Calculated properties

formula	symmetry	functional	result
orthorhombic SnZn$_{5}$Ti$_{2}$	Pbam	DFT-r2SCAN	interband imaginary permittivity ε″ at 0.5 eV 32; interband imaginary permittivity ε″ at 0.75 eV 27; interband imaginary permittivity ε″ at 1 eV 22; interband imaginary permittivity ε″ at 1.25 eV 17; interband imaginary permittivity ε″ at 1.5 eV 17; interband imaginary permittivity ε″ at 2 eV 20
tetragonal Zn$_{3}$RuTi$_{4}$	P4/mmm	DFT-r2SCAN	interband imaginary permittivity ε″ at 0.5 eV 47; interband imaginary permittivity ε″ at 0.75 eV 38; interband imaginary permittivity ε″ at 1 eV 33; interband imaginary permittivity ε″ at 1.25 eV 30; interband imaginary permittivity ε″ at 1.5 eV 31; interband imaginary permittivity ε″ at 2 eV 23
hexagonal InPdZr	P-62m	DFT-r2SCAN	interband imaginary permittivity ε″ at 3 eV 14; interband imaginary permittivity ε″ at 5 eV 11
DyMnGe	Pnma	DFT-r2SCAN	interband imaginary permittivity ε″ at 0.5 eV 35; interband imaginary permittivity ε″ at 0.75 eV 26; interband imaginary permittivity ε″ at 1 eV 21; interband imaginary permittivity ε″ at 1.25 eV 23; interband imaginary permittivity ε″ at 1.5 eV 21; interband imaginary permittivity ε″ at 2 eV 14